Computed values

Q: What does r²SCANh give for GaAl4Cr2V5O18 (P-1)?
A: The calculated energy band gap is 1.8 eV.